compound & space group & functional & volume of the unit cell (Z = 1) [Å³] & volume per atom [Å³] \\
\hline
EuNb2B6 & P6/mmm & r²SCAN & 92.07 & 10.23 \\